Simulation summary

Calculations on Ti3S3Se2Te [No. 8] with optB88-vdW (remark: doubtful: it includes the strain energy of another functional's geometry) yield a ΔEf of -1.28 eV per atom.

With r2SCAN+rVV10, we obtain for Bi4As8O17 [No. 7] a ΔEf of -1.29 eV per atom.